Simulation summary

Y6PtTe5 (space group #12)
functional: r2SCAN+rVV10
absorptance averaged over the solar spectrum in the opaque limit: 65 %
VLT (10 nm film): 57 %
width of the hyperbolic region: 0.00 eV
average imaginary part of the interband relative permittivity (800–2500 nm): 16

Hf2ZrSnN (space group Cmcm)
functional: r²SCAN
44 component of the elastic stiffness tensor in Voigt notation: 50.1 GPa
55 component of the elastic stiffness tensor in Voigt notation: 102 GPa
66 component of the elastic stiffness tensor in Voigt notation: 120 GPa

Ta2Ni3Pt4 (space group #12)
functional: r²SCAN
mean Bader charge on tantalum atoms: 1.67 e
mean Bader charge on nickel atoms: -0.04 e
mean Bader charge on platinum atoms: -0.81 e

WRuNi2 (space group P4/mmm)
functional: HSEsol
atomic volume: 12 A^3/atom

LiAm(CN2)2 (space group #11)
functional: r2SCAN shifted to the HSE06 gap
long-wavelength refractive index: 2.18
clamped-ion dielectric permittivity ε(∞): 4.75
refractive index at 589 nm: 2.51
zero-frequency electronic birefringence Δn(0): 0.386
Δn at 589 nm: 0.494
threshold energy for direct absorption of 1 per micrometer: 2.20 eV

Ti5Mo4Al (space group P4/mmm)
functional: MACE-MPA-0 (machine-learned potential)
lowest zone-center optical phonon frequency (negative if imaginary): 21.70 cm⁻¹

CH5SeSBr3 (space group #1)
functional: r2SCAN+rVV10
ΔHf: -0.2 eV per atom

Ca4IrO6 (space group #167), Ca 2p core-level photoemission, reference: calcium, in space group 225
functional: r²SCAN
BE relative to EF: 344.98 eV
core-level binding energy shift: -1.22 eV
initial-state component of the XPS chemical shift: -2.93 eV
screening correction to the initial-state core-level shift: 1.70 eV

a-TiO2–Ta2O5–Nb2O5 (75.8 mol% TiO2, 20.5 mol% Ta2O5, 3.7 mol% Nb2O5)
functional: r2SCAN+rVV10
remark: a learned potential made the glass
isochoric specific heat capacity from harmonic phonons at 100 K: 0.175 J g⁻¹ K⁻¹
isochoric specific heat capacity from harmonic phonons at 150 K: 0.272 J g⁻¹ K⁻¹
isochoric specific heat capacity from harmonic phonons at 200 K: 0.348 J g⁻¹ K⁻¹
isochoric specific heat capacity from harmonic phonons at 250 K: 0.407 J g⁻¹ K⁻¹
isochoric specific heat capacity from harmonic phonons at 300 K: 0.450 J g⁻¹ K⁻¹
isochoric specific heat capacity from harmonic phonons at 400 K: 0.507 J g⁻¹ K⁻¹

Rb3Ce2ZrS6 (space group #12)
functional: r2SCAN+rVV10
free-carrier plasma frequency: 0.60 eV
square root of the mean-square Fermi velocity: 1.20 ×10⁵ m/s
ρλ: 179 ×10⁻¹⁶ Ω m²
min. plasma freq.: 0.52 eV
Drude plasma energy (maximum over directions): 0.64 eV
best-axis ρλ: 155 ×10⁻¹⁶ Ω m²

Ti6P2N (space group #12)
functional: r²SCAN
ΔHf: -1.2 eV per atom

CsTmS2 (space group #166), S vacancy, defect formation energy minimized over growth conditions
functional: r2SCAN+rVV10 with HSE06 band edges
remark: further charges may be stable
formation energy with the Fermi level at midgap: -0.44 eV

hexagonal Laves phase NbFe2(10-11) surface, outermost layer Nb, subsurface Fe
functional: r²SCAN
E_vac − EF: 4.1 eV

SrAsO3 (space group #1)
functional: r²SCAN
remark: signs depend on the cell's orientation
ionic Pockels coefficient r41: -1.98 pm/V
ionic Pockels coefficient r52: -0.90 pm/V
ionic Pockels coefficient r63: -0.75 pm/V
ionic Pockels coefficient r32: 0.68 pm/V
ionic Pockels coefficient r62: -0.40 pm/V
ionic Pockels coefficient r11: 0.79 pm/V

FeCo2Pt3 (space group #65), double counting: fixed, bands: pbesol, kelvin: 600
functional: PBEsol+DMFT at 600 K with a fixed double counting, paramagnetic
PM-state E_gap (DMFT): 0.0 eV
maximum persistent local magnetic moment along one axis in the paramagnetic state (DMFT): 2.75 Bohr magnetons
largest equal-time local moment ⟨m_z²⟩^(1/2) from dynamical mean-field theory (DMFT): 2.93 Bohr magnetons

MoWSi2C4 (space group P3m1)
functional: HSE
calculated band gap Eg: 0.0 eV